MACE-MPA-0 (machine-learned potential) gives LiMgAuSn (F-43m) a unit cell volume of 299.2 Å³ and a number of atoms in the cell of 16.